With HSE06, we obtain for trigonal Sr₉H₁₄O₂ in #147 a computed least direct gap of 3.92 eV and a computed band gap with spin-orbit coupling of 3.79 eV.

Calculations on rhombohedral Ta₃PuRb₂O₁₂ in #166 with r2SCAN+U yield a computed least direct gap of 1.60 eV and a computed band gap with spin-orbit coupling of 1.39 eV.

Calculations on Ru(NH3)2(NO)Cl3 in P21/c with HSE06 yield a computed least direct gap of 3.45 eV and a computed band gap with spin-orbit coupling of 3.44 eV.

Calculations on tetragonal MgAg₂SiS₄ in #82 with GW (G0W0 from r2SCAN) yield a computed least direct gap of 3.44 eV, a quasiparticle weight at valence top of 0.77, a quasiparticle weight at conduction bottom of 0.81, a computed band gap with spin-orbit coupling of 3.20 eV and a computed least direct gap with spin-orbit coupling of 3.43 eV.